Calculated properties

tetragonal Ba2ZnN2 (001) with a cubic Ge (100) overlayer by r2SCAN+rVV10 -> separation work 2.14 J/m^2, shortest nearest-neighbor distance across the interface 1.94 Å, interfacial dipole 3.77 eV
Zr3Fe2 (P4/mmm) by DFT-r2SCAN -> Zr 4d PDOS per atom integrated over occupied states 3.2, normalized first moment of the occupied Zr 4d projected density of states about E_F -1.79 eV, Fe 3d PDOS per atom integrated over occupied states 6.9, normalized first moment of the occupied Fe 3d projected density of states about E_F -1.59 eV